{"compound": "CsGeBrCl2", "space_group": "Pna21", "method": "DFT-r2SCAN", "magnetic moment per atom [μB/atom]": 0.0}
{"compound": "Ca4SbPO", "space_group": "I4mm", "method": "DFT-r2SCAN", "magnetic moment per atom [μB/atom]": 0.0}